We ran r²SCAN on Hg2O2Rb (No. 2) and found that its cell volume V is 227.3 Å³ and its number of formula units Z is 2.
When monoclinic lithium zirconate (No. 15) is calculated with MACE-MPA-0 (machine-learned potential), the unit cell volume is 251.5 Å³ and the number of formula units Z is 4.